{"compound": "scandium nickel phosphide (Sc₆NiP₂)", "space_group": "P-62m", "method": "r²SCAN", "net spin moment [μ_B/atom]": 0.51}
{"compound": "RbScGeS₃", "space_group": "P2₁/m", "method": "r²SCAN+rVV10", "E_above_hull [meV/atom]": 27, "crystal binding energy relative to isolated atoms [eV per atom]": 4.53, "D_calc [g/cm3]": 3.27}